First-principles data

Formula & Symmetry & Method & Remark & Result \\
\hline
AgInTe2 & Pna21 & HSE06 + spin-orbit coupling & - & undoped Seebeck coefficient (600 K) -519 μV/K; undoped Seebeck coefficient (900 K) -342 μV/K \\
ordered Mg$_{0.5}$Hg$_{0.25}$Cd$_{0.25}$Se & I$\bar{4}$2m, no. 121 & r²SCAN + spin-orbit coupling & - & undoped Seebeck coefficient (a, 900 K) -592 μV/K; undoped Seebeck coefficient (c, 900 K) -624 μV/K \\
PdCs$_{2}$I$_{2}$Br$_{4}$ & I4/mmm, no. 139 & HSE06 + spin-orbit coupling & - & undoped Seebeck coefficient (600 K) -710 μV/K; undoped Seebeck coefficient (900 K) -529 μV/K \\
NaNbSe2 & P63/mmc & r²SCAN + spin-orbit coupling & The undoped crystal's own electrons and holes change the coefficient by 10 μV/K or more up to 10¹⁸ per cm³ at 600 K and up to 10¹⁹ at 900 K, and the second set's often at heavier doping and lower temperature too. Those values hang on the gap, and on giving electrons and holes the same relaxation time. r2SCAN usually makes a gap too narrow. HSE06 gives these bands a gap of 0.97 eV & undoped Seebeck coefficient (a, 600 K) -39 μV/K; undoped Seebeck coefficient (a, 900 K) 5 μV/K \\